DFT results

| crystal | space group | case | theory | remark | result | experiment |
|---|---|---|---|---|---|---|
| monoclinic CsLiOsH6 | Cm, #8 | - | hybrid DFT (HSE06) | - | calculated band gap 2.25 eV | - |
| BaGeS3 | P21/c | - | r2SCAN+rVV10 | - | bulk elastic modulus 31 GPa | - |
| orthorhombic Ba4SeCl6 | Imm2, #44 | - | hybrid DFT (HSE06) | - | calculated smallest direct gap 3.65 eV; calculated band-gap energy (incl. SOC) 3.62 eV | - |
| monoclinic Sn3Ge3Se2Te4 | Cm, #8 | - | rev-vdW-DF2 | - | calculated band gap 0.34 eV | - |
| Cu3BiTe4 | P-43m | - | hybrid DFT (HSE06) | - | calculated band gap 0.00 eV | - |
| BaSrCaSeO6 | F-43m | - | DFT (r2SCAN) | - | energy separation between the two highest valence bands 0.00 eV | - |
| amorphous As18Ge11S42Se29 | - | - | r2SCAN+rVV10 | a learned potential made the glass | mass density 3.371 g/cm3; E-modulus 12.368 GPa; average coordination number 2.403; avg. bond length 2.296 Å; formation energy E_f -0.091 eV atom⁻¹ | - |
| orthorhombic magnesium chromate | Cmcm, #63 | - | HSE06, without spin-orbit coupling | - | calculated photodiode E_g 3.78 eV | - |
| La3Co | Cmcm | - | DFT (r2SCAN) | - | formation energy from the elements 0.03 eV atom⁻¹ | - |
| orthorhombic La4InSn3 | Pmm2, #25 | - | DFT (r2SCAN) | - | bulk elastic modulus 57 GPa | - |
| monoclinic BaZn2 | C2/m, #12 | - | DFT (r2SCAN) | - | DOS at E_F 0.43 per eV per atom | - |
| triclinic CuTi2SbO6 | P-1, #2 | - | r2SCAN+rVV10 | - | magnetic moment per atom 0.00 Bohr magnetons per atom | - |
| CsSbP2S7 | C2 | - | r2SCAN+rVV10 | - | energy separation between the two highest valence bands 0.62 eV | - |
| monoclinic ZrO2 | P21/c | La on Zr's site next to La on Zr's site | hybrid DFT (HSE06) | - | association energy (energy cost of separating the pair) for (La_Zr–La_Zr)²⁻ from La_Zr¹⁻ + La_Zr¹⁻ -0.05 eV | - |
| monoclinic Ba3AuO | C2/m, #12 | - | r2SCAN+rVV10 | - | DOS(E_F) (with SOC) 0.72 per eV per atom | - |
| Ni2In-type calcium hydride | P63/mmc, #194 | unrelaxed symmetry: Cmcm | PBEsol+D3 | - | formation energy from the elements -0.73 eV atom⁻¹ | CaH2 (Pnma): formation enthalpy = -0.665 eV/atom (298 K) |